* ErCo3Ga2 [P6/mmm], (20-21) surface: r2SCAN electron work function 4.3 eV
* MgZn₂IrO₆ [#146]: r2SCAN elastic constant C11 285 GPa, elastic constant C12 141 GPa, elastic constant C13 112 GPa, elastic constant C33 234 GPa, elastic constant C44 69.2 GPa, elastic constant C14 3.6 GPa
* Mo4S2Se3Te3 [P1], neutral Se vacancy (site 1 of 3), 24-atom cell: HSE06 calculated width of the largest electronic gap close to EF 0.404 eV, calculated electronic gap between occupied and empty levels 0.404 eV
* ZnTa2O6 [Imm2]: r2SCAN calculated VBM–CBM gap 3.4 eV; vs measured: ZnTa2O6 (Pbcn): band gap 4.36 eV
* Ga(IO3)3 [P63]: r2SCAN electron effective mass 0.99 m₀
* UHf₂Se₆ [#12]: r2SCAN+rVV10 net magnetic moment μ 0.2 μB per atom
* Mg2TiSnO6 [R3], electrons: HSE06 + spin-orbit coupling thermopower S with 1e+18 carriers/cm³ at 300 K -640 μV/K, thermopower S with 1e+19 carriers/cm³ at 300 K -443 μV/K, thermopower S with 1e+20 carriers/cm³ at 300 K -250 μV/K, thermopower S with 1e+21 carriers/cm³ at 300 K -93 μV/K
* CuGaSnS₄ [#82]: r2SCAN (remark: signs depend on the cell's orientation) piezoelectric strain constant d14 -3.7 pC/N, piezoelectric strain constant d15 3.0 pC/N, piezoelectric strain constant d31 2.7 pC/N, piezoelectric strain constant d36 -8.1 pC/N
* Cs₂RbBi₂Br₉ [#150]: r2SCAN+rVV10 shifted to the HSE06 gap RI (long-wavelength limit) 2.05, ε_inf 4.21, RI at 589 nm 2.18, long-wavelength birefringence 0.000, birefringence at 589 nm 0.006, Abbe number 11
* Pb₄Bi₂Te₂Se₅ [#166]: r2SCAN+rVV10 bismuth electric field gradient (EFG) asymmetry parameter 0.00, electric field gradient Vzz at Te -3.57 ×10²¹ V/m², tellurium electric field gradient (EFG) asymmetry parameter 0.00
* InTiF6 [P-1], at 300 K: r2SCAN+U ρc_v 2.48 MJ/(m³ K)
* MnGaSn [#107], +1.5% biaxial strain in the (001) plane, other dimensions held: LDA (VWN) net magnetic moment μ 0.0 μB per atom
* HfCo4In [F-43m]: r2SCAN Hf spin moment magnitude (with SOC) 0.32 μB, Co spin moment magnitude (with SOC) 1.82 μB, total ms (with SOC) 6.38 μB per formula unit
* In₂GeTe [#122]: r2SCAN+rVV10 n(In 5s) per atom summed over filled states 1.1, In 5s-band center vs. VBM (occupied states) -5.57 eV, n(In 5p) per atom summed over filled states 1.7, n(Ge 4s) per atom summed over filled states 1.3, Ge 4s-band center vs. VBM (occupied states) -8.33 eV, n(Ge 4p) per atom summed over filled states 3.0
* NaGdSe₂ [#166], -1.6% biaxial strain in the (0001) plane: HSE06 calculated VBM–CBM gap 2.2 eV
* Ni2GaAl3 [P-4m2]: r2SCAN C_abs/V of a small sphere in water (400–700 nm) 23 μm²/μm³, C_abs/V of a small sphere in water (700–1350 nm) 1.9 μm²/μm³
* Al₂GaS₃ [#12]: rev-vdW-DF2 atomic volume 22 A^3/atom
* Th₂Ga (101) surface [#140], terminated by Th over Ga: r2SCAN change in distance of the outermost Th atoms from the slab midplane on relaxation -0.17 Å
* Cu9Co8Se16 [I-42m]: r2SCAN lowest optical phonon frequency at Γ 41 cm⁻¹, maximum zone-center phonon frequency without the nonanalytic correction 276 cm⁻¹
* RbCrCl₃ [#15]: r2SCAN+U+rVV10 shifted to the HSE06 gap optical absorption edge at 1 μm⁻¹ (direct transitions only) 3.32 eV, calculated onset–gap separation (E_onset − E_gap) 0.09 eV, optical absorption edge at 10 μm⁻¹ (direct transitions only) 5.96 eV, absorption coefficient at 589 nm from direct transitions 0.00 per μm, ideal PCE at 0.5 μm absorber thickness (direct transitions only) 1.1 %
* P6/mmm MgB2(10-11) on Pm-3m BaSnO3(100): r2SCAN+rVV10 (remark: this method failed a lab check: work of separation) work per unit area to separate the interface into two free surfaces 3.25 J m-2
* TaV4W [F-43m]: HSE03 calculated VBM–CBM gap 0.0 eV
* ordered SrS₀.₅Se₀.₅ [#123]: RS-DDH calculated minimum direct band gap 3.636 eV
* HfV₂B₆ [#191]: MACE-MPA-0 (machine-learned potential) minimum optical phonon frequency ω_min at the Γ point (imaginary modes negative) 203.6 cm⁻¹
* LaAgSe₂ [#14]: r2SCAN+rVV10 mean on-site force constant Φii of Ag 64 N/m, mean on-site force constant Φii of La 94 N/m, mean on-site force constant Φii of Se 93 N/m
* Rb₃Ce₂YSe₆ [#12]: r2SCAN+rVV10 formation enthalpy -2.0 eV per atom
* Bi(0001)/CaO(001) (rock salt structure) stack: r2SCAN+rVV10 (remark: this method failed a lab check: a work of adhesion's change between two substrates) reversible work per unit area to separate the interface into two free surfaces 0.36 J m-2, work of adhesion (capped at twice the metal surface energy) 0.36 J m-2, equilibrium wetting angle θeq 81 deg
* Sc4C [P-3m1]: r2SCAN C_abs/V of a small sphere in water (400–700 nm) 17 μm²/μm³, C_abs/V of a small sphere in water (700–1350 nm) 6.0 μm²/μm³
* ordered Sr₀.₅Ca₀.₅MgCl₄ [#10]: r2SCAN+rVV10 m* of holes at 11° from the normal to (001) 2.2 m₀, hole mass along the b-axis 5.9 m₀, mh at 11° to [100] 11 m₀
* C₇H₈Cl₂O₄ [#5]: r2SCAN+rVV10 DOS effective mass md* of the conduction band 7.5 m₀, effective density of states in the conduction band at 300 K 5.1e+20 per cm³, gap to the next-higher conduction band 0.04 eV, hole effective mass 17 m₀, mh* (DOS) 14 m₀, 300 K effective density of valence-band states NV 1.3e+21 per cm³
* RbLiLaBr₅ [#15]: r2SCAN+rVV10 ⟨q_Bader⟩(Rb) 0.87 e, ⟨q_Bader⟩(Li) 0.90 e, ⟨q_Bader⟩(La) 2.03 e, ⟨q_Bader⟩(Br) -0.76 e
* CaLaNi₂Pt₆B₂ [#65]: r2SCAN formation enthalpy -0.7 eV per atom